{"compound": "Sc4S3O5", "space_group": "Cm", "method": "GGA-PBEsol", "mean electronic dielectric constant ε∞": 5.485, "static refractive index n(0) averaged over directions": 2.342}
{"compound": "GeSi8C", "space_group": "R3m", "system": "under an applied pressure of 8 GPa", "method": "MACE-MPA-0 (machine-learned potential)", "softest optical mode frequency at q = 0 (negative if unstable) [1/cm]": 60.25}
{"compound": "C26H18N4", "space_group": "P-1", "method": "r2SCAN+rVV10", "elastic constant C11 [GPa]": 20.2, "elastic constant C12 [GPa]": 6.8, "elastic constant C13 [GPa]": 3.3, "elastic constant C22 [GPa]": 29.5, "elastic constant C23 [GPa]": 7.5, "elastic constant C33 [GPa]": 28.0}
{"compound": "RbKSnSe3", "space_group": "P-1", "method": "r2SCAN+rVV10 shifted to the HSE06 gap", "calculated absorption onset relative to the band gap [eV]": 0.05, "energy at which direct absorption first reaches 10 per micrometre [eV]": 3.05, "direct absorption coefficient at 589 nm [per μm]": 0.00, "theoretical maximum power conversion efficiency of a 0.5 μm thick solar cell from direct absorption [%]": 8.8}
{"compound": "molysite (FeCl3)", "system": "temperature: 300 K", "method": "r2SCAN+U+rVV10", "v_median of heat carriers along the axis of smallest κ [km s⁻¹]": 1.6, "median heat-carrier lifetime in the least thermally conductive direction [ps]": 11}
{"compound": "V3CrGa2C2", "space_group": "P3m1", "method": "r²SCAN", "plasma frequency ωp [eV]": 1.95, "root mean square (RMS) electron velocity on the Fermi surface [×10⁵ m/s]": 1.73, "electrical resistivity times electron MFP [×10⁻¹⁶ Ω m²]": 25.1, "minimum plasma frequency [eV]": 1.17, "plasma frequency along the direction where it is highest [eV]": 2.23, "ρλ along the most favorable axis [×10⁻¹⁶ Ω m²]": 19.7}
{"compound": "Pd5Ag2Au5", "space_group": "C2/m", "method": "r²SCAN", "elastic constant C44 [GPa]": 63.6, "elastic constant C55 [GPa]": 51.0, "elastic constant C66 [GPa]": 63.9, "elastic constant C15 [GPa]": 4.8, "elastic constant C25 [GPa]": -2.1, "elastic constant C35 [GPa]": 7.7}
{"compound": "Hf2ZrRh", "space_group": "P4/mmm", "system": "-0.8% uniaxial strain parallel to [110]", "method": "r2SCAN+SOC", "electronic density of states near the Fermi level (within about 0.2 eV) [states/eV per atom]": 0.875, "mean magnitude of the group velocity on the Fermi surface [10⁵ m/s]": 3.453, "strain energy Es [meV/atom]": 0.484, "tension-positive uniaxial stress [GPa]": -1.061}